{"formula": "Ru2Al2Ge", "sg": "P-3m1, trigonal", "xc": "r²SCAN", "magnetic moment per atom [μ_B/atom]": 0.0}
{"formula": "CaZnGa", "sg": "P-6m2, hexagonal", "xc": "PBEsol", "magnetic moment per atom [μ_B/atom]": 0.0}
{"formula": "Ca2BN2I", "sg": "R-3m, rhombohedral", "xc": "r²SCAN", "magnetic moment per atom [μ_B/atom]": 0.0}
{"formula": "calcio-olivine (Ca2SiO4)", "xc": "HSE06", "magnetic moment per atom [μ_B/atom]": 0.0}
{"formula": "Na11Pt2Au7", "sg": "Cm, monoclinic", "xc": "r²SCAN", "magnetic moment per atom [μ_B/atom]": 0.0}
{"formula": "ReZn", "sg": "P-6m2, hexagonal", "xc": "r²SCAN", "magnetic moment per atom [μ_B/atom]": 0.0}
{"formula": "RbCu4HgP2", "sg": "I4/mmm, tetragonal", "xc": "r²SCAN", "magnetic moment per atom [μ_B/atom]": 0.0}
{"formula": "Cs2NaAlP2", "sg": "Ibam", "xc": "rev-vdW-DF2", "magnetic moment per atom [μ_B/atom]": 0.0}
{"formula": "Chevrel-phase PbMo6Se6S2", "xc": "r²SCAN", "magnetic moment per atom [μ_B/atom]": 0.0}
{"formula": "CsMnI3", "sg": "P63/mmc, hexagonal", "case": "(0001) in-plane biaxial strain of -3.6%", "xc": "r²SCAN", "magnetic moment per atom [μ_B/atom]": 0.0}
{"formula": "ordered CuGa0.5Al0.5S2", "sg": "I-4, tetragonal", "xc": "r²SCAN", "magnetic moment per atom [μ_B/atom]": 0.0}
{"formula": "RbK3BH4", "sg": "P-4m2, tetragonal", "xc": "r²SCAN", "magnetic moment per atom [μ_B/atom]": 0.0}
{"formula": "Ba2BiTe", "sg": "C2/m, monoclinic", "xc": "r²SCAN+rVV10", "magnetic moment per atom [μ_B/atom]": 0.0}
{"formula": "RbNbWO6", "sg": "Ima2, orthorhombic", "xc": "r²SCAN", "magnetic moment per atom [μ_B/atom]": 0.0}
{"formula": "Cs2CoSiO5", "sg": "Aem2, orthorhombic", "xc": "r²SCAN", "magnetic moment per atom [μ_B/atom]": 0.0}
{"formula": "Sr2SbAs", "sg": "P31m", "xc": "r²SCAN", "magnetic moment per atom [μ_B/atom]": 0.0}
{"formula": "NiPdBi2", "sg": "P-3m1, trigonal", "xc": "r²SCAN", "magnetic moment per atom [μ_B/atom]": 0.0}
{"formula": "PdAgZn2", "sg": "Fm-3m, cubic", "xc": "r²SCAN", "magnetic moment per atom [μ_B/atom]": 0.0}
{"formula": "Ba3SnRe2O9", "sg": "P4/mmm, tetragonal", "xc": "r²SCAN", "magnetic moment per atom [μ_B/atom]": 0.0}
{"formula": "Nb2V3Ga", "sg": "Cm, monoclinic", "xc": "r²SCAN", "remark": "the magnetic order is undecided", "magnetic moment per atom [μ_B/atom]": 0.0}
{"formula": "CaNi2Si2", "sg": "I4/mmm, tetragonal", "xc": "r²SCAN+rVV10", "magnetic moment per atom [μ_B/atom]": 0.0}
{"formula": "K2NiCoCl6", "sg": "P-3m1, trigonal", "xc": "r²SCAN+U+rVV10", "magnetic moment per atom [μ_B/atom]": 0.0}
{"formula": "Ir3SBr7", "sg": "P3m1", "xc": "vdW-DF3-opt2", "magnetic moment per atom [μ_B/atom]": 0.0}
{"formula": "CsInSe2", "sg": "C2, monoclinic", "xc": "PBE", "magnetic moment per atom [μ_B/atom]": 0.0}
{"formula": "Mn5AuSn2", "sg": "P4/mmm, tetragonal", "xc": "r²SCAN", "magnetic moment per atom [μ_B/atom]": 0.0}
{"formula": "ScGaTe3", "sg": "P3m1", "xc": "r²SCAN+D4", "magnetic moment per atom [μ_B/atom]": 0.0}
{"formula": "SrAu2Ga2", "sg": "I4/mmm", "xc": "r²SCAN", "magnetic moment per atom [μ_B/atom]": 0.0}
{"formula": "RbBS3", "sg": "P21/c, monoclinic", "xc": "r²SCAN", "magnetic moment per atom [μ_B/atom]": 0.0}
{"formula": "Pd3Ga", "sg": "I4/mmm, tetragonal", "xc": "PBE", "magnetic moment per atom [μ_B/atom]": 0.0}
{"formula": "V2OF3", "sg": "Amm2, orthorhombic", "xc": "r²SCAN+U", "magnetic moment per atom [μ_B/atom]": 0.8}
{"formula": "RaSr3", "sg": "Fm-3m", "xc": "r²SCAN", "magnetic moment per atom [μ_B/atom]": 0.0}
{"formula": "SrEuSn2O6", "sg": "Cmmm", "xc": "r²SCAN", "remark": "the magnetic order is undecided", "magnetic moment per atom [μ_B/atom]": 0.7}